Q: What does r2SCAN+rVV10 give for K2TlSbCl6 (R3)?
A: The n(K 3p) per atom summed over filled states is 6.0, the potassium 3p band centre (filled states only, valence band top at zero) is -12.78 eV, the n(Tl 6s) per atom summed over filled states is 1.9, the thallium 6s band centre (filled states only, valence band top at zero) is -3.74 eV, the n(Tl 6p) per atom summed over filled states is 0.8 and the n(Sb 5s) per atom summed over filled states is 1.9.

Q: What does r2SCAN give for Mg2HfRh4Sn (P4/mmm)?
A: The n(Sn 5p) per atom summed over filled states is 3.0 and the E_F-referenced center of mass of the occupied Sn 5p partial DOS is -4.26 eV.

Q: What does r2SCAN+rVV10 give for C36H22F10 (P-1)?
A: The n(C 2p) per atom summed over filled states is 2.6, the carbon 2p band centre (filled states only, valence band top at zero) is -5.56 eV, the n(H 1s) per atom summed over filled states is 0.7, the hydrogen 1s band centre (filled states only, valence band top at zero) is -6.31 eV, the n(F 2p) per atom summed over filled states is 5.0 and the fluorine 2p band centre (filled states only, valence band top at zero) is -7.24 eV.

Task: estimate the r2SCAN+U result for MgMoF5 (C2/c).
Answer: n(Mo 4d) per atom summed over filled states 3.8, molybdenum 4d band centre (filled states only, valence band top at zero) -2.62 eV, n(F 2p) per atom summed over filled states 5.7 and fluorine 2p band centre (filled states only, valence band top at zero) -4.53 eV

Q: What does r2SCAN+rVV10 give for CuGaTe2 (R3m)?
A: The n(Cu 3d) per atom summed over filled states is 9.8, the E_F-referenced center of mass of the occupied Cu 3d partial DOS is -2.72 eV, the n(Ga 4s) per atom summed over filled states is 1.2, the E_F-referenced center of mass of the occupied Ga 4s partial DOS is -7.73 eV, the n(Ga 4p) per atom summed over filled states is 1.8 and the n(Te 5s) per atom summed over filled states is 1.7.

Task: estimate the r2SCAN result for BaPt2InSn (P4/nmm).
Answer: n(In 5p) per atom summed over filled states 2.2, E_F-referenced center of mass of the occupied In 5p partial DOS -2.93 eV, n(Sn 5s) per atom summed over filled states 1.5, E_F-referenced center of mass of the occupied Sn 5s partial DOS -7.42 eV, n(Sn 5p) per atom summed over filled states 2.8 and E_F-referenced center of mass of the occupied Sn 5p partial DOS -3.07 eV

Task: estimate the r2SCAN result for KCr5S8 (C2/m).
Answer: n(K 3p) per atom summed over filled states 6.0, potassium 3p band centre (filled states only, valence band top at zero) -14.07 eV, n(Cr 3d) per atom summed over filled states 4.7, chromium 3d band centre (filled states only, valence band top at zero) -2.41 eV, n(S 3p) per atom summed over filled states 4.7 and sulfur 3p band centre (filled states only, valence band top at zero) -3.18 eV

Task: estimate the r2SCAN result for Y2Ag15Zn2 (R-3m).
Answer: n(Y 4d) per atom summed over filled states 1.9, E_F-referenced center of mass of the occupied Y 4d partial DOS -2.20 eV, n(Ag 4d) per atom summed over filled states 9.9, E_F-referenced center of mass of the occupied Ag 4d partial DOS -4.94 eV, n(Zn 3d) per atom summed over filled states 10 and E_F-referenced center of mass of the occupied Zn 3d partial DOS -7.48 eV

Task: estimate the r2SCAN result for Lu6Mn23 (Fm-3m).
Answer: n(Lu 5d) per atom summed over filled states 2.3, E_F-referenced center of mass of the occupied Lu 5d partial DOS -2.14 eV, n(Lu 4f) per atom summed over filled states 14, E_F-referenced center of mass of the occupied Lu 4f partial DOS -5.08 eV, n(Mn 3d) per atom summed over filled states 5.6 and E_F-referenced center of mass of the occupied Mn 3d partial DOS -3.04 eV

Task: estimate the r2SCAN result for Pt12Ga3Ge (P4/mmm).
Answer: n(Pt 5d) per atom summed over filled states 8.9, E_F-referenced center of mass of the occupied Pt 5d partial DOS -3.49 eV, n(Ga 4s) per atom summed over filled states 1.3, E_F-referenced center of mass of the occupied Ga 4s partial DOS -6.72 eV, n(Ga 4p) per atom summed over filled states 2.1 and E_F-referenced center of mass of the occupied Ga 4p partial DOS -5.00 eV

Task: estimate the r2SCAN result for Tb2Pd2Pb (P4/mbm).
Answer: n(Pb 6p) per atom summed over filled states 2.8 and E_F-referenced center of mass of the occupied Pb 6p partial DOS -2.52 eV

Task: estimate the r2SCAN result for Hf2ZrIr2CuAl3 (Amm2).
Answer: n(Hf 5d) per atom summed over filled states 3.0, E_F-referenced center of mass of the occupied Hf 5d partial DOS -3.04 eV, n(Zr 4d) per atom summed over filled states 3.0, E_F-referenced center of mass of the occupied Zr 4d partial DOS -2.85 eV, n(Ir 5d) per atom summed over filled states 8.0 and E_F-referenced center of mass of the occupied Ir 5d partial DOS -3.35 eV

Q: What does r2SCAN give for Ba2Pd2Ga (Fdd2)?
A: The n(Ba 5p) per atom summed over filled states is 6.0, the E_F-referenced center of mass of the occupied Ba 5p partial DOS is -13.97 eV, the n(Pd 4d) per atom summed over filled states is 9.5, the E_F-referenced center of mass of the occupied Pd 4d partial DOS is -2.88 eV, the n(Ga 4s) per atom summed over filled states is 1.5 and the E_F-referenced center of mass of the occupied Ga 4s partial DOS is -6.18 eV.

Q: What does r2SCAN+rVV10 give for KPb2AcCl8 (Pmmm)?
A: The n(Ac 5f) per atom summed over filled states is 0.4, the actinium 5f band centre (filled states only, valence band top at zero) is -1.52 eV, the n(Cl 3p) per atom summed over filled states is 5.5 and the chlorine 3p band centre (filled states only, valence band top at zero) is -1.47 eV.

Task: estimate the r2SCAN result for La2Mg4RhCu (Amm2).
Answer: n(La 5d) per atom summed over filled states 2.7, E_F-referenced center of mass of the occupied La 5d partial DOS -1.75 eV, n(La 4f) per atom summed over filled states 0.2, E_F-referenced center of mass of the occupied La 4f partial DOS -1.39 eV, n(Rh 4d) per atom summed over filled states 8.7 and E_F-referenced center of mass of the occupied Rh 4d partial DOS -2.28 eV

Q: What does r2SCAN give for Mg2IrPt (Fm-3m)?
A: The n(Ir 5d) per atom summed over filled states is 8.6, the E_F-referenced center of mass of the occupied Ir 5d partial DOS is -2.00 eV, the n(Pt 5d) per atom summed over filled states is 9.3 and the E_F-referenced center of mass of the occupied Pt 5d partial DOS is -3.24 eV.